Calculated properties

We ran r²SCAN+U on the (101) facet of Mg4VO5 [C2/m] (on: anion) and found that its adsorption energy of H on an anion is 1.66 eV.